Calculated properties

Compound  Space group  System  Functional  Remark  Result
anorpiment (As$_2$S$_3$)  P-1  point defect Ge$_{\mathrm{As}}$  r2SCAN+rVV10, against HSE06's band edges  -  energy separation between the deepest defect level and the nearest band edge 0.95 eV; E$_A$ − E$_V$ of the dopant 0.95 eV
ordered InAs$_{0.75}$P$_{0.25}$  Pmm2  point defect H$_{\mathrm{i}}$  a hydrogen-like model (on r2SCAN+rVV10's band mass)  a hydrogen-like estimate  energy separation between the deepest defect level and the nearest band edge 0.00 eV; E$_C$ − E$_D$ 0.00 eV
ReSeS  P-1  As on Se's site  r2SCAN+rVV10, against HSE06's band edges  -  energy separation between the deepest defect level and the nearest band edge 0.59 eV; E$_A$ − E$_V$ 0.59 eV; classical carrier capture barrier ΔE$_b$ 3.42 eV; acceptor PL peak energy 1.11 eV
NiSi$_{64}$  R-3m  point defect Al$_{\mathrm{Si}}$  r2SCAN, against HSE06's band edges  -  energy separation between the deepest defect level and the nearest band edge 0.36 eV; E$_A$ − E$_V$ 0.36 eV